DFT results

We ran r2SCAN+rVV10 on a (201)-oriented surface of VAg₃Se₂S₂ [Cmm2, no. 35] (V termination above 2 S and, on the other side, 3 Ag termination above Se) and found that its average surface energy is 0.51 J m⁻² and its tensile surface stress averaged over both faces and all in-plane directions is 0.2 N/m.

When a (001)-oriented surface of GaTi₃N [Cmcm, no. 63] (TiGa termination above Ti and, on the other side, Ti termination above N) is calculated with r²SCAN, the average surface energy is 2.25 J m⁻² and the tensile surface stress averaged over both faces and all in-plane directions is 3.1 N/m.

We ran r²SCAN on a (001)-oriented surface of V₂Ti₂GaSe₈ [Imm2, no. 44] (2 Se termination above 2 Se and 2 Ti and, on the other side, 2 Se termination above 2 Se and 2 V) and found that its average surface energy is 0.32 J m⁻² and its tensile surface stress averaged over both faces and all in-plane directions is 1.2 N/m.

When a (0001)-oriented surface of Ho₅Sb₃ [P6₃/mcm, no. 193] (2 Ho termination above Ho₃Sb₃ and, on the other side, Ho₃Sb₃ termination above 2 Ho) is calculated with r2SCAN+rVV10, the average surface energy is 1.16 J m⁻² and the tensile surface stress averaged over both faces and all in-plane directions is 1.1 N/m.

We ran r²SCAN on a (100)-oriented surface of Al₄ScY [F4̄3m, no. 216] (2 Al termination above Y and, on the other side, Sc termination above 2 Al) and found that its average surface energy is 1.59 J m⁻² and its tensile surface stress averaged over both faces and all in-plane directions is 1.3 N/m.

We ran r²SCAN on the (0001) surface of Y8SiSe4S3 [R-3m] (ending in half a plane of Se over 4 Y) and found that its average surface energy is 1.12 J m⁻² and its tensile surface stress averaged over both faces and all in-plane directions is 0.8 N/m.